Simulation summary

With r2SCAN+rVV10, we obtain for triclinic PdS2Br6 (P-1) (P = 4 GPa) a mean atomic volume of 24.2 Å³/atom.